Simulation summary

Formula & Symmetry & Theory & E_hull [meV/atom] & Atomisation energy per atom [eV/atom] & Density of states at the Fermi energy [per eV per atom] & γ_band [mJ/(mol K²)] & Theoretical density [g/cm³] \\
\hline
In6PdY & P4/mmm, no. 123 & r2SCAN & 146 & 3.14 & 0.30 & 5.60 & 7.47 \\
GaPd3Ca2Si4 & P-4m2, no. 115 & r2SCAN & 29 & 4.47 & 0.35 & 8.2 & 5.51 \\